DFT results

* Zr₈Ge₈Sb₂AsTe₅ [P1, no. 1]: DFT-r2SCAN volume of the unit cell (Z = 1) 515.3 Å³
* SrCu2Ga [R-3m]: N12 unit cell volume (hexagonal axes) 245.8 Å³, number of atoms in the cell 12
* Ga4As2O11 [P21/c]: DFT-r2SCAN unit cell volume 426.0 Å³, number of formula units Z 2
* Sn4ZnSe5 [I4/mmm]: DFT-PBEsol cell volume (20 atoms) 503.2 Å³
* La₂O₂(CO₃) [C2/c, no. 15]: DFT-r2SCAN unit-cell volume 1381 Å³, number of formula units Z 12
* GaB₅N₅P [P3m1, no. 156]: GFN1-xTB (tight binding) unit cell volume (12 atoms) 94.23 Å³
* Ti-Rh-Cu-Ga compound TiRhCuGa [F4̄3m, no. 216]: DFT-r2SCAN unit cell volume 220.7 Å³, number of atoms in the cell 16
* Ca4ZnTe4S [Immm]: DFT-r2SCAN conventional cell volume 585.2 Å³, number of formula units Z 2
* PtPd2Tl [C2/m]: MACE-MPA-0 (machine-learned potential) unit cell volume (8 atoms) 139.0 Å³, volume per atom 17.37 Å³
* La-In-Ga compound La₃In₂Ga [P3̄m1, no. 164]: DFT (LDA) unit-cell volume (6 atoms) 166.8 Å³
* rubidium actinium telluride RbAcTe₂ [P6₃/mmc, no. 194]: PET-MAD-S 1.6 (machine-learned potential) volume of the unit cell (8 atoms) 345.9 Å³
* calcium magnesium tin oxide CaMgSn₂O₆ [R3, no. 146]: vdW-DF3-opt2 conventional cell volume (hexagonal axes) 373.0 Å³, number of formula units Z 3
* lithium tantalum oxide LiTaO₂ [P6₃/mmc, no. 194]: DFT-r2SCAN conventional cell volume 77.52 Å³, number of atoms in the cell 8, volume per atom 9.690 Å³
* strontium bismuth telluride Sr₄Bi₂Te [I4̄2d, no. 122]: r2SCANh volume of the unit cell (28 atoms) 1034 Å³
* Li-Rh-Ga compound Li₂RhGa [F4̄3m, no. 216]: rSCAN conventional cell volume (Z = 4) 210.6 Å³, volume per atom 13.16 Å³
* Eu3Hf3Sb4 [C2/m]: DFT-r2SCAN volume of the conventional unit cell 3500 Å³, number of formula units Z 12